{"formula": "monoclinic Sm2(CN2)3", "sg": "C2/m", "case": "at 300 K", "xc": "r2SCAN", "median vg of heat-carrying phonons along the κ_max direction [km/s]": 2.7, "τ_median of heat carriers along the axis of largest κ [ps]": 10}
{"formula": "tetragonal LiBiPd2O4", "sg": "P4/nmm", "case": "at 600 K", "xc": "r2SCAN", "median group velocity vg of the heat carriers in the most thermally resistive direction [km/s]": 1.3, "median heat-carrier lifetime in the least thermally conductive direction [ps]": 31}
{"formula": "orthorhombic V2O3F", "sg": "Amm2", "case": "at 300 K", "xc": "r²SCAN+U", "median group velocity vg of the heat carriers in the most thermally resistive direction [km/s]": 2.5, "median heat-carrier lifetime in the least thermally conductive direction [ps]": 6.1}
{"formula": "monoclinic RbGaCr2O8", "sg": "C2/m", "case": "at 300 K", "xc": "r2SCAN", "median group velocity vg of the heat carriers in the most thermally resistive direction [km/s]": 1.5}